Nb3Mn2Fe (P4/mmm) by r²SCAN -> cell volume V 85.85 Å³, number of atoms in the cell 6
AlHfPt₂ (P6₃/mmc) by r²SCAN -> unit-cell volume (Z = 2) 135.4 Å³
Al₂ZnGeN₄ (Pm) by optB86b-vdW -> cell volume (Z = 1) 89.31 Å³
Pd₅Ti₃ (P4/mmm) by r²SCAN -> unit cell volume (Z = 1) 122.8 Å³
MnCoF₆ (P2/c) by r2SCAN+U -> volume of the conventional unit cell (16 atoms) 194.7 Å³
MgBaSb₂ (I4/mmm) by r2SCAN+rVV10 -> cell volume 512.8 Å³, number of formula units Z 4
ZnScCd₂ (F4̄3m) by MS2 -> conventional cell volume 300.1 Å³, number of atoms in the cell 16
Hg₅Te₄S (R3m) by HSEsol -> conventional cell volume (hexagonal axes) 963.3 Å³, number of formula units Z 3